Simulation summary

According to r2SCAN, LiBaP [P63/mmc] has a volume of the conventional unit cell (6 atoms) of 154.1 Å³.
At the HSE06 level, rhombohedral perovskite BiAlO3 shows a volume of the conventional unit cell (hexagonal axes) of 333.0 Å³ and a number of atoms in the cell of 30.
At the MS-B86bl level, trigonal NiAuAl4 [P3m1] shows a volume of the conventional unit cell of 90.80 Å³ and a number of atoms in the cell of 6.
At the PBEsol level, CsGaTe2 [C2/c] shows a volume of the conventional unit cell (64 atoms) of 2465 Å³ and a volume per atom of 38.51 Å³.
At the HSE06 level, yellow-phase CsSnI3 [Pnma] shows a volume of the conventional unit cell of 918.2 Å³ and a number of formula units Z of 4.
At the r2SCAN level, cubic RbPdH3 [Pm-3m] shows a volume of the conventional unit cell of 58.30 Å³ and a number of formula units Z of 1.
At the HISS level, tetragonal PtMn [P4/mmm] shows a volume of the conventional unit cell of 30.72 Å³, a number of atoms in the cell of 2 and a volume per atom of 15.36 Å³.
At the r2SCAN level, MnGaSn [I4/mmm] (remark: doubtful) shows a volume of the conventional unit cell (Z = 4) of 227.5 Å³.
At the PBEsol level, Ir2B [Pnnm] shows a volume of the conventional unit cell (6 atoms) of 73.37 Å³.
According to r2SCAN, trigonal Ca7GeRu16O48 [P31m] has a volume of the conventional unit cell of 902.9 Å³ and a number of formula units Z of 1.
According to PBE, tetragonal LiBeBN2 [P-421m] has a volume of the conventional unit cell of 90.10 Å³ and a number of formula units Z of 2.
According to HSE03, rhombohedral Co2PdSn4 [R-3m] has a volume of the conventional unit cell (hexagonal axes, Z = 3) of 391.6 Å³.
According to PBEsol, rock-salt TlBr [Fm-3m] has a volume of the conventional unit cell (8 atoms) of 282.2 Å³ and a volume per atom of 35.27 Å³.
According to r2SCAN, PtCd [P4/mmm] has a volume of the conventional unit cell of 34.02 Å³ and a number of formula units Z of 1.
According to SCAN+rVV10, tetragonal Sr2PdH4 [I4/mmm] has a volume of the conventional unit cell of 205.7 Å³ and a number of formula units Z of 2.
At the rVV10 level, monoclinic PdTeO3 [C2/m] (remark: doubtful: a reported test of magnetic order or of stability may not show what is said of it) shows a volume of the conventional unit cell of 289.9 Å³ and a number of atoms in the cell of 20.